DFT results

Q: What does hybrid DFT (HSE06) give for a (010) slab of MgCd4SeTe4 in Cm (9.1 Å film)?
A: The surface formation energy is 0.26 J/m2.

Q: What does DFT (r2SCAN) give for the (10-10) surface of WNiP in P-62m (ending in half a plane of WNiP over Ni)?
A: The surface formation energy is 2.21 J/m2.

Q: What does r2SCAN+U give for a (01-1) slab of Fe9Ti7O24 in P1 (remark: may be polar)?
A: The surface formation energy is 1.07 J/m2.

Task: estimate the DFT (r2SCAN) result for a (010) slab of TlLu7Ge4O20 in Pc.
Answer: surface formation energy 1.38 J/m2

Task: estimate the DFT (r2SCAN) result for a (110) slab of TlBa2TaO6 in Fm-3m.
Answer: surface formation energy 1.19 J/m2

Q: What does DFT (r2SCAN) give for a (210) slab of spinel MgNi2O4?
A: The surface formation energy is 1.46 J/m2.

Q: What does DFT (r2SCAN) give for a (100) slab of LaTh2CuAs4 in I-42d (remark: may be polar)?
A: The surface formation energy is 1.09 J/m2.

Q: What does r2SCAN+U give for a (100) slab of KNiSbO4 in Cm (another cut) (remark: may be polar)?
A: The surface formation energy is 1.23 J/m2.

Q: What does r2SCAN+rVV10 give for a (11-20) slab of TiPdGe in P-6m2 (6.4 Å film) (remark: doubtful: it includes the strain energy of another functional's geometry)?
A: The surface formation energy is 2.00 J/m2.

Q: What does r2SCAN+rVV10 give for a (111) slab of Ag2CdSnSe3S in Cm?
A: The surface formation energy is 0.49 J/m2.

Q: What does DFT (r2SCAN) give for the (11-24) surface of TiBeGe in P63/mmc?
A: The surface formation energy is 1.76 J/m2.

Task: estimate the DFT (r2SCAN) result for a (10-10) slab of Sc3RuGa2Al3 in P-62m (5.7 Å film).
Answer: surface formation energy 1.69 J/m2